We ran r²SCAN+rVV10 on orthorhombic Al1 Cs1 Se3 Yb1 (space group Cmcm) and found that its electronic density of states at the Fermi level N(E_F) is 0.26 per eV per atom.

When triclinic Ga2 Sc13 (space group P-1) is calculated with DFT-r2SCAN, the electronic density of states at the Fermi level N(E_F) is 0.98 per eV per atom.

When orthorhombic La3 Pt3 Si7 (space group Amm2) is calculated with DFT-r2SCAN, the electronic density of states at the Fermi level N(E_F) is 0.35 per eV per atom.

We ran DFT-r2SCAN on LaRuAs2 (space group I4/mmm) and found that its electronic density of states at the Fermi level N(E_F) is 0.33 per eV per atom.

We ran DFT-r2SCAN on trigonal Ir2 Rh1 Si2 (space group P-3m1) and found that its electronic density of states at the Fermi level N(E_F) is 0.20 per eV per atom.

When monoclinic Ru2 Sb1 Te3 (space group Pm) is calculated with DFT-r2SCAN, the electronic density of states at the Fermi level N(E_F) is 0.28 per eV per atom.

We ran DFT-r2SCAN on NiPdPtCu (space group P4mm) and found that its electronic density of states at the Fermi level N(E_F) is 0.76 per eV per atom.

We ran DFT-r2SCAN on monoclinic As1 Rh2 Sn1 (space group P21/c) and found that its electronic density of states at the Fermi level N(E_F) is 0.18 per eV per atom.

We ran DFT-r2SCAN on monoclinic Ir2 Mg2 Si1 (space group C2/c) and found that its electronic density of states at the Fermi level N(E_F) is 0.18 per eV per atom.

We ran DFT-r2SCAN on hexagonal Mg1 Nb3 S6 (space group P6322) and found that its electronic density of states at the Fermi level N(E_F) is 0.34 per eV per atom.

We ran DFT-r2SCAN on trigonal Ir2 Pd1 Zn6 (space group P-31m) and found that its electronic density of states at the Fermi level N(E_F) is 0.26 per eV per atom.

When orthorhombic Ir6 Mg1 Sc5 (space group Immm) is calculated with DFT-r2SCAN, the electronic density of states at the Fermi level N(E_F) is 0.26 per eV per atom.

We ran r²SCAN+rVV10 on Nb3Te4Se2 (space group P3m1) and found that its electronic density of states at the Fermi level N(E_F) is 0.40 per eV per atom.

When orthorhombic Ba1 Cu4 Si2 (space group Cmmm) is calculated with DFT-r2SCAN, the electronic density of states at the Fermi level N(E_F) is 0.39 per eV per atom.

We ran DFT-r2SCAN on PuRh2 (space group Fd-3m) and found that its electronic density of states at the Fermi level N(E_F) is 1.13 per eV per atom.

When orthorhombic Ni2 Rh1 Zn3 (space group Cmmm) is calculated with DFT-r2SCAN, the electronic density of states at the Fermi level N(E_F) is 0.26 per eV per atom.

We ran DFT-r2SCAN on orthorhombic Al7 Ni5 Sc1 (space group Imm2) and found that its electronic density of states at the Fermi level N(E_F) is 0.35 per eV per atom.

We ran r²SCAN+rVV10 on Na3Pu3SnSe8 (space group R-3m) and found that its electronic density of states at the Fermi level N(E_F) is 0.43 per eV per atom.

When YMgCu4 (space group F-43m) is calculated with DFT-r2SCAN, the electronic density of states at the Fermi level N(E_F) is 0.39 per eV per atom.

We ran DFT-r2SCAN on orthorhombic Ni5 Pd1 (space group Pmmn) and found that its electronic density of states at the Fermi level N(E_F) is 1.21 per eV per atom.

We ran DFT-r2SCAN on orthorhombic Au2 La5 Ni2 (space group Cmce) and found that its electronic density of states at the Fermi level N(E_F) is 1.00 per eV per atom.

We ran DFT-r2SCAN on tetragonal Ag1 Pd12 Zr3 (space group P4/mmm) and found that its electronic density of states at the Fermi level N(E_F) is 0.28 per eV per atom.

We ran DFT-r2SCAN on NiCu6Au12 (space group R-3) and found that its electronic density of states at the Fermi level N(E_F) is 0.33 per eV per atom.

We ran DFT-r2SCAN on monoclinic Al4 Au7 Y3 (space group C2/m) and found that its electronic density of states at the Fermi level N(E_F) is 0.43 per eV per atom.

We ran r²SCAN+rVV10 on Ba3Cu2Zn2Sb4 (space group P-3m1) and found that its electronic density of states at the Fermi level N(E_F) is 0.027 per eV per atom.

We ran DFT-r2SCAN on hexagonal Al1 Ni5 (space group P-62m) and found that its electronic density of states at the Fermi level N(E_F) is 1.02 per eV per atom.

We ran DFT-r2SCAN on Na2Cu2TiSe4 (space group C2/m) and found that its electronic density of states at the Fermi level N(E_F) is 0.11 per eV per atom.

When hexagonal P1 Sn3 Zr5 (space group P63/mcm) is calculated with DFT-r2SCAN, the electronic density of states at the Fermi level N(E_F) is 0.42 per eV per atom.

When rhombohedral Ir2 Ta3 Ti3 (space group R32) is calculated with DFT-r2SCAN, the electronic density of states at the Fermi level N(E_F) is 0.61 per eV per atom.

We ran DFT-r2SCAN on orthorhombic Ge2 Ni3 Rh1 (space group Pmc21) and found that its electronic density of states at the Fermi level N(E_F) is 0.31 per eV per atom.

When tetragonal Ag4 Mg5 Sc1 (space group P4/mmm) is calculated with DFT-r2SCAN, the electronic density of states at the Fermi level N(E_F) is 0.46 per eV per atom.

When tetragonal In1 Mg2 Pd1 (space group P4/mmm) is calculated with DFT-r2SCAN, the electronic density of states at the Fermi level N(E_F) is 0.25 per eV per atom.